Calculated properties

According to r2SCAN+rVV10, beta-gallium selenide (space group P6$_{3}$/mmc) (at T = 600 K) has a phonon frequency at which cumulative κ$_{lat}$ reaches 50% of the total of 49 cm-1 and a phonon frequency at which cumulative κ$_{lat}$ reaches 90% of the total of 101 cm-1.